First-principles data

compound; symmetry; system; functional; remark; result
Mg2CdZn2Se5; R3m; +1.5% biaxial strain in the (0001) plane; DFT (PBEsol); without LO-TO splitting; highest phonon wavenumber at q = 0 (without LO–TO splitting) 310 cm^-1
Mn4ZnSnC2; P-6m2; -; DFT (r2SCAN); -; "manganese 3d density of states at the Fermi energy per eV per manganese atom 0.49; zinc 3d density of states at the Fermi energy per eV per zinc atom 0.008; tin 5s density of states at the Fermi energy per eV per tin atom 0.12; tin 5p density of states at the Fermi energy per eV per tin atom 0.17; carbon 2p density of states at the Fermi energy per eV per carbon atom 0.082"
ordered In0.5Al0.5N; Pna21; -; DFT (r2SCAN); -; "per cent change in a-axis length for a unit-cell volume change of 1 per cent 0.34; percentage b-axis strain at 1% volumetric strain 0.33; Δc/c (%) per 1% ΔV/V 0.33"
FrTaBr6; C2/c; -; r2SCAN+rVV10; -; "hole effective mass at 6 degrees from the crystallographic a direction 3.3 m₀; hole effective mass mh* at 6° from the (001) normal 6.0 m₀; hole eff. mass (b direction) 6.4 m₀"
TiMoInC; P63mc; -; DFT (r2SCAN); -; formation energy per atom -0.5 eV/atom
Rb3Li(BF4)4; Pm; -; hybrid DFT (HSE06); -; calculated energy band gap 9.7 eV
EuPo; Fm-3m; -; r2SCAN+rVV10; -; magnetic moment 3.5 μB per atom
Cs2RbAlH6; Fm-3m; -; DFT (r2SCAN); -; formation energy per atom -0.3 eV/atom